{"compound": "Po2Bi2S", "space_group": "R-3m", "method": "HSE06+D3", "cell volume (hexagonal axes) [Å³]": 485.9, "number of atoms in the cell": 15}
{"compound": "C₄H₇AgN₂O₃", "space_group": "C222₁", "method": "r²SCAN+rVV10", "unit cell volume [Å³]": 1208, "number of atoms in the cell": 136}